Calculated properties

Crystal; Space group; Case; Theory; Remark; Conduction-band effective mass [m_e]
Cs2Sr2BiP; P4mm; -; r²SCAN+rVV10; -; 0.24
Cu2Ga2Se3S; C2; -; DFT (r2SCAN); -; 0.12
LaNb3O9; C2; -; DFT (r2SCAN); -; 0.76
hexagonal La2O2S; P-3m1; -; DFT (r2SCAN); -; 1.20
Ge3P4; P-43m; -; DFT (r2SCAN); -; 0.32
RbLiPuBr5; C2/c; -; r²SCAN+rVV10; -; 25.00
SnSi5; Imm2; -; LAK; doubtful; 0.28
AgPbH2Cl8; P-1; -; r²SCAN+rVV10; -; 17.00
C8H4N2S2; P21/c; -; r²SCAN+D3(BJ); doubtful; 6.23
Al5As2PSe3; Pmm2; -; DFT (r2SCAN); -; 0.44
AgZn2WO6; C2/m; -; DFT (r2SCAN); -; 5.00
Ti3Fe2Ru4Si3; Imm2; -; vdW-DF2; doubtful: the gap is so narrow that the bands may be inverted; 1.62
TiSi2O6; C222; pressure: 5 GPa; SCAN; doubtful; 3.14
ordered Cs0.5Rb0.5MgSb0.75As0.25; I4mm; -; SCAN; -; 0.32
PdTiF6; R-3; -; DFT (r2SCAN); -; 13.00
delafossite AgInO2; -; -; DFT (PBEsol); doubtful: the gap is so narrow that the bands may be inverted; 0.30
HgGa4As4S; R3m; (10-10) biaxial strain, ε = -1.2%; DFT (PBEsol); doubtful: the gap is so narrow that the bands may be inverted; 0.03
SnSiGe3O9; C2; -; DFT (PBEsol); doubtful; 1.26
Pb5SnS3Te3; P3m1; under uniaxial strain of -2.4% in the [0001] direction; DFT (PBEsol); doubtful: the gap is so narrow that the bands may be inverted; 0.14
PN2Cl5; P1; -; HSE06+D3(BJ); doubtful; 2.74
RbKAuP; P21/m; -; DFT-LDA; -; 0.32
NaAgSn2Cl6; R3; -; r²SCAN+rVV10; -; 1.40
Ca2CeZrP4; P2/m; -; DFT (r2SCAN); -; 0.29
BaCa2(CO3)2F2; Cmcm; -; DFT (r2SCAN); -; 1.80